Simulation summary

Q: What does r²SCAN give for Sc3ZrAl8 in R3m?
A: The energy above hull is 0.0 meV/atom, the cohesive energy is 4.43 eV/atom, the states at Fermi level is 0.39 per eV per atom, the unenhanced Sommerfeld coefficient is 11.0 mJ/(mol K²) and the density is 3.43 g/cm³.